{"formula": "monoclinic V₃CaO₈", "sg": "Cm", "xc": "r²SCAN", "unit-cell volume [Å³]": 309.6, "number of formula units Z": 2, "volume per atom [Å³]": 12.90}
{"formula": "orthorhombic Cu₂ScSi₂", "sg": "Fmmm", "xc": "PET-OMat-S (machine-learned potential)", "unit-cell volume (Z = 4) [Å³]": 294.1, "volume per atom [Å³]": 14.71}
{"formula": "monoclinic Hf₄NO", "sg": "P2₁/c", "xc": "SevenNet-0 (machine-learned potential)", "unit-cell volume (Z = 2) [Å³]": 183.6}
{"formula": "rhombohedral Ir₂InLuS₆", "sg": "R3", "xc": "r²SCAN", "unit-cell volume (hexagonal axes) [Å³]": 589.5, "number of atoms in the cell": 30}
{"formula": "orthorhombic In₂Pb₂O₅", "sg": "Ima2", "xc": "PBEsol+D3(BJ)", "unit-cell volume (Z = 4) [Å³]": 571.5}
{"formula": "Mn2Co3Ni3", "sg": "Pmm2", "xc": "MEAM (force field)", "unit-cell volume (Z = 1) [Å³]": 89.92}
{"formula": "monoclinic tungsten tetrachloride", "sg": "C2/m", "xc": "SCAN", "unit-cell volume [Å³]": 483.2, "number of atoms in the cell": 20, "volume per atom [Å³]": 24.16}
{"formula": "hexagonal Ir₃ThB₂", "sg": "P6/mmm", "xc": "r²SCAN", "unit-cell volume [Å³]": 83.56, "number of formula units Z": 1, "volume per atom [Å³]": 13.93}
{"formula": "orthorhombic NiCo₂YO₆", "sg": "Cmcm", "xc": "PBE+U", "unit-cell volume (Z = 4) [Å³]": 461.2}
{"formula": "trigonal Mg₂TeSe", "sg": "P3m1", "xc": "r2SCAN+rVV10", "unit-cell volume [Å³]": 118.2, "number of atoms in the cell": 4}
{"formula": "cubic cesium hexafluorotantalate", "sg": "Fm-3m", "xc": "r²SCAN", "unit-cell volume (32 atoms) [Å³]": 955.8, "volume per atom [Å³]": 29.87}
{"formula": "CaGe3S4", "sg": "Pm", "xc": "rVV10", "unit-cell volume (8 atoms) [Å³]": 179.7, "volume per atom [Å³]": 22.46}